Simulation summary

According to hybrid DFT (HSE06), ordered Ba0.9375Sr0.0625Hf0.25Ti0.75O3 (R3m, rhombohedral) has a cell volume (hexagonal axes) of 3190 Å³, a number of atoms in the cell of 240 and a volume per atom of 13.29 Å³.

According to rev-vdW-DF2, HfSnPtS6 (Cm, monoclinic) has a cell volume of 381.7 Å³ and a number of atoms in the cell of 18.

According to DFT (r2SCAN), Sc5GeTe4 (I4/m, tetragonal) has a cell volume of 494.8 Å³, a number of atoms in the cell of 20 and a volume per atom of 24.74 Å³.

At the r2SCAN+SOC level, Ti3Pd (Cmcm, orthorhombic) shows a cell volume (16 atoms) of 261.5 Å³.

According to DFT (PBEsol), V5Ni (P63/mmc, hexagonal) has a cell volume (Z = 2) of 153.8 Å³.

At the r2SCAN+rVV10 level, Ca38Mn7Bi15N15 (P4/mmm, tetragonal) shows a cell volume of 1640 Å³ and a number of atoms in the cell of 75.

According to DFT (r2SCAN), Sc2P3N7 (P-421m, tetragonal) has a cell volume of 249.6 Å³ and a number of formula units Z of 2.

According to MACE-MPA-0+D3(BJ) (machine-learned potential), Ca2SrBr6 (P-62m) has a cell volume of 251.1 Å³, a number of formula units Z of 1 and a volume per atom of 27.90 Å³.

At the DFT (PBEsol) level, KNa2Au3SbAs (R3m, rhombohedral) shows a cell volume (hexagonal axes) of 588.3 Å³ and a number of atoms in the cell of 24.

At the PET-MAD-S 1.6+D3(BJ) (machine-learned potential) level, MgCdTe2 (P3m1, trigonal) shows a cell volume of 135.3 Å³ and a number of formula units Z of 1.

At the DFT (r2SCAN) level, Hf8N9 (Immm) shows a cell volume (Z = 2) of 413.4 Å³.

According to DFT (PBEsol), BaCu2InSe3S (Cm) has a cell volume of 379.4 Å³, a number of atoms in the cell of 16 and a volume per atom of 23.72 Å³.

At the HISS+SOC level, TlGa4AlSb6 (P3m1, trigonal) shows a cell volume (12 atoms) of 355.1 Å³ and a volume per atom of 29.59 Å³.

According to DFT (PBE), olivine-type Mg2GeSe4 has a cell volume of 690.8 Å³ and a number of formula units Z of 4.

According to DFT (PBEsol), LiCu3TiS4 (P-43m, cubic) has a cell volume (Z = 1) of 159.2 Å³.

According to PET-MAD-S 1.6 (machine-learned potential), InGaAl6P6As2 (Cm) has a cell volume of 693.5 Å³, a number of atoms in the cell of 32 and a volume per atom of 21.67 Å³.